crystal & symmetry & case & functional & remark & result & measured \\
\hline
Cu$_{3}$InS$_{4}$ & Pmn2$_{1}$ & - & r2SCAN meta-GGA & - & real part of the dielectric constant at a wavelength of 633 nm 1.4; ε″(633 nm) 0.77 & - \\
NiAl (110) on HfN (001) (rock salt structure) & - & - & r2SCAN+rVV10 & - & interfacial work of separation 2.76 J m-2; work of adhesion (capped at twice the metal surface energy) 2.76 J m-2; wetting angle θ 68 deg; film–substrate separation 2.37 Å & - \\
Li$_{4}$AuI$_{5}$ & R3m & - & r2SCAN+rVV10 & - & splitting of the top two valence bands 0.00 eV & - \\
Ba$_{3}$GaAs & C2/m & - & r2SCAN+rVV10 & elastically unstable & 46 component of the elastic stiffness tensor in Voigt notation -8.1 GPa & - \\
Ag$_{2}$GeTeS$_{2}$ & Imm2 & F-on-S substitution ($\mathrm{F_{S}}$), in the growth limit that most favours this defect & r2SCAN+rVV10 with HSE06 band edges & - & formation energy (E$_{F}$ = E$_{g}$/2) 1.05 eV & - \\
MgScAlHfO6 & R3 & - & r2SCAN meta-GGA & - & volume per atom 10.6 Å³/atom & - \\
indium(III) hydroxide & R$\bar{3}$ & r²SCAN-relaxed geometry & G₀W₀@r2SCAN & - & computed E$_{g}$^dir 5.78 eV & In(OH)3 (Im-3): band gap 5.15 eV \\
IrNi$_{2}$Pd$_{3}$ & Amm2 & - & MS-PBEl & - & magnetic moment 0.55 Bohr magnetons per atom & - \\
magnesium tetraboride & Pnma & - & diffusion Monte Carlo on cohesion (with LDA's fixed nodes, against r2SCAN) & - & DMC correction to the cohesive energy -0.21 eV/atom & - \\
RbMoF$_{6}$ & Immm & - & r2SCAN+U & - & principal component of the electric field gradient at the rubidium site -1.34 ×10²¹ V/m²; asymmetry parameter of the electric field gradient at Rb 0.29; magnitude of the Rb quadrupole coupling constant 4.32 MHz; frequency of the uppermost Rb NQR line 2.19 MHz; principal component of the electric field gradient at the molybdenum site 17.5 ×10²¹ V/m²; asymmetry parameter of the electric field gradient at Mo 0.06 & - \\
HfTaFe & I4mm & - & r2SCAN meta-GGA & - & unscreened plasma frequency 4.79 eV; rms band velocity at the Fermi level 4.36 ×10⁵ m/s; ρ$_{0}$ × λ 10.1 ×10⁻¹⁶ Ω m²; minimum unscreened plasma frequency 4.30 eV; maximum plasma energy ħω_p 5.02 eV; ρ$_{0λ}$ along the best axis 9.20 ×10⁻¹⁶ Ω m² & - \\
Sr2Zn3Al2 & C2/m & - & r2SCAN meta-GGA & - & K$_{0}$ 46 GPa & - \\
interface between Ir$_{3}$Pt and Al$_{2}$O$_{3}$ & - & - & r2SCAN with HSE06 band edges & a learned potential made the glass; doubtful & Φ$_{Bp}$ 3.168 eV & - \\
KTlLi$_{3}$I$_{5}$ & Cm & - & MACE-MPA-0 (machine-learned potential) & - & isotropic aggregate V$_{S}$ 0.904 km s⁻¹; θ$_{D}$ from elastic constants 91.76 K & - \\
Nb$_{5}$C$_{2}$ & C2/c & - & r2SCAN meta-GGA & - & unscreened plasma frequency 2.58 eV; rms band velocity at the Fermi level 2.58 ×10⁵ m/s; ρ$_{0}$ × λ 20.8 ×10⁻¹⁶ Ω m²; minimum unscreened plasma frequency 2.31 eV; maximum plasma energy ħω_p 2.79 eV; ρ$_{0λ}$ along the best axis 17.4 ×10⁻¹⁶ Ω m² & - \\
CsMnCl3 & Pm-3m & +3% biaxial strain in the (001) plane & r2SCAN meta-GGA & - & maximum local spin moment 4.373 Bohr magnetons & - \\